Calculated properties

Compound; Space group; Case; Theory; Remark; Result; observed
SrV2O5; Pmmn; -; r2SCAN+U with independent particles and r2SCAN+U's gap; -; "spread of the onset of absorption between polarisations 0.46 eV; electronic permittivity by independent particles 4.54; absorption coefficient at 589 nm 1.58 per μm; limiting solar efficiency of a film 50 nm thick 6.9 %"; -
rhombohedral calcium zirconium antimonide CaZrSb₂; R3̄m; -; r2SCAN+rVV10; -; mean interband ε2 from 800 to 2500 nm 17; -
trigonal BaRuTeO₆; P312; -; DFT (r2SCAN); -; isochoric specific heat at 298 K 0.369 J/(g K); -
orthorhombic potassium indium antimonide K₂InSb; Pbcm; Sb-121 Moessbauer spectrometry; r2SCAN+rVV10; -; "isomer shift against InSb (Sb) 0.38 mm/s; quadrupole coupling (Sb) 8.55 mm/s; field gradient Vzz (Sb) -19.5 ×10²¹ V/m²; field gradient's asymmetry (Sb) 0.34"; -
monoclinic nickel vanadium selenide Ni₂VSe₄; C2/m; -; DFT (r2SCAN); -; "plasma frequency 1.95 eV; rms Fermi velocity 2.80 ×10⁵ m/s; resistivity times mean free path 39.6 ×10⁻¹⁶ Ω m²; lowest plasma frequency 1.24 eV; highest plasma frequency 2.70 eV; resistivity times mean free path along best axis 21.6 ×10⁻¹⁶ Ω m²"; -
TiNbMo4; Cmmm; -; DFT (r2SCAN); -; volume 16 Å³/atom; -
triclinic La₂MoO₄(SeO₃)₂; P1̄; -; DFT (r2SCAN); -; "elastic constant (C24) -7.2 GPa; elastic constant (C25) -2.2 GPa; elastic constant (C26) 9.1 GPa; elastic constant (C34) 3.5 GPa; elastic constant (C35) -8.1 GPa; elastic constant (C36) 2.7 GPa"; -
rhombohedral lead osmium fluoride PbOsF₆; R3̄; -; DFT (PBEsol); -; "density of states within about 0.2 eV of the Fermi level 0.890 states/eV per atom; spin polarisation near the Fermi level -100 %; elastic constant C11 51.42 GPa; elastic constant C12 34.97 GPa; elastic constant C13 23.41 GPa; elastic constant C33 106.2 GPa"; -
tetragonal bismuth iron oxide BiFeO₄; I4₁md; -; r2SCAN+U; -; "energy above hull 43 meV/atom; density 7.49 g/cm³; formation energy with spin-orbit coupling -1.187 eV/atom"; -
tetragonal zirconium niobium gallium antimonide ZrNbGa₂Sb₂; P4mm; -; DFT (r2SCAN); -; "density 7.663 g/cm³; mean distance to the nearest neighbour 2.808 Å; lattice constant a 3.794 Å; lattice constant c 8.539 Å; mean distance from the Ga site to its 8 nearest neighbours 2.795 Å"; -
beta-NdIr₂Si₂; -; -; DFT (r2SCAN); -; "interband ε2 (0.5 eV) 40; interband ε2 (0.75 eV) 33; interband ε2 (1 eV) 34; interband ε2 (1.25 eV) 26; interband ε2 (1.5 eV) 19; interband ε2 (2 eV) 14"; -
HfPd2Zn3; P6/mmm; -; DFT (r2SCAN); -; "field gradient Vzz (Hf) 32.0 ×10²¹ V/m²; field gradient's asymmetry (Hf) 0.00; quadrupole coupling size (Hf) 2606 MHz; highest NQR line (Hf) 558 MHz; field gradient Vzz (Pd) 1.06 ×10²¹ V/m²; field gradient's asymmetry (Pd) 0.00"; -
triclinic AgBrF₃; P1; -; r2SCAN+rVV10; -; net moment 0.0 μB/atom; -
Cr3Si-type trimolybdenum silicide; -; -; OFR2; -; "isotropic shear modulus 139 GPa; isotropic Young's modulus 354 GPa; isotropic Poisson's ratio 0.279; elastic constant C11 501 GPa; elastic constant C12 151 GPa; elastic constant C13 151 GPa"; Young's modulus 295 GPa (A15), C11 505 GPa (single crystal, nanoindentation)
cubic strontium aluminum niobate; Fm3̄m; -; DFT (PBEsol); -; energy of formation -3.1 eV/atom; -
orthorhombic niobium iron boride Nb₂FeB₂; Cmmm; -; DFT (r2SCAN); -; "states at the Fermi level per eV per atom of its element (Nb 4d) 0.35; states at the Fermi level per eV per atom of its element (Fe 3d) 0.73; states at the Fermi level per eV per atom of its element (B 2p) 0.051"; -
Y3MnC3; Cmcm; -; DFT (r2SCAN); -; shear modulus 66 GPa; -
hexagonal molybdenum rhenium carbide MoRe₃C₂; P6̄m2; -; DFT (r2SCAN); -; "shear modulus 259 GPa; Young's modulus 639 GPa"; -
rutile hafnium oxide; P4₂/mnm; vacant O site; r2SCAN with HSE06 band edges; further charges may be stable; "transition level above valence band (+2/+1) 3.21 eV; transition level below conduction band (+2/+1) 2.42 eV; transition level above valence band (+1/0) 3.99 eV; transition level below conduction band (+1/0) 1.64 eV"; -
monoclinic La-Mg-Sn compound La₃Mg₇Sn₄; C2/m; (201̄) surface; r2SCAN+rVV10; -; surface energy 1.0 J/m2; -
orthorhombic Ba-Ag-In compound BaAg₆In₆; Immm; -; DFT (r2SCAN); -; "colour CIELAB (L*) 89; colour CIELAB (a*) 0.00; colour CIELAB (b*) 3; colour CIELAB (C*) 3"; -
MnGeO3; Cmcm; -; DFT (PBEsol); not the ground state; "largest spin moment on one atom 4.447 μB; magnetocrystalline anisotropy (positive for an easy axis) 0.005 meV/atom; magnetocrystalline anisotropy per volume (positive for an easy axis) 0.090 MJ/m³; orbital moment of the most magnetic element 0.000 μB"; MnGeO3 (orthopyroxene (enstatite type), Pbca): ordered moment 4.37 μB (for Mn, 1.1 K, first Mn sublattice, neutron diffraction), magnetic anisotropy constant 0.0043 MJ/m³ (K1 within the (100) plane, antiferromagnetic state)
La8Pd2Se2S3O; C2/m; at 4.5 GPa; DFT (r2SCAN); -; volume 25 Å³/atom; -
tetragonal Pt-Au compound PtAu₄; I4/m; (100) biaxial strain, ε = +1.5%; DFT-LDA; -; lowest optical phonon at the zone centre (negative if imaginary) 94.41 cm⁻¹; -